Simulation summary

compound; symmetry; theory; reflectance (450 nm) [%]; reflectance (550 nm) [%]; reflectance (633 nm) [%]; reflectance (650 nm) [%]
BiSr3Se4; I4/mmm; r2SCAN+rVV10; 16; 9; 60; 62
PtPd6Ba2P; C2/m; r²SCAN; 50; 51; 51; 51
PtSbSe; P3m1; r²SCAN; 61; 65; 59; 59
SnAu6Y; C2/m; r²SCAN; 63; 70; 72; 72
AlGaZn2Zr2; P-6m2; r²SCAN; 43; 47; 51; 51
Ga4Ir3NiLa2; P-4m2; r²SCAN; 54; 54; 51; 52
Hg4BaCs; P6/mmm; r²SCAN; 34; 46; 46; 46
V3C; Cmcm; r²SCAN; 55; 55; 55; 56
AlPd6La; P4/mmm; r²SCAN; 51; 56; 57; 57
SnGaAg; Imm2; r²SCAN; 67; 69; 69; 69
AlLa; Cmcm; r²SCAN; 63; 63; 61; 61
Zn5YCa4; P4/mmm; r²SCAN; 54; 48; 49; 52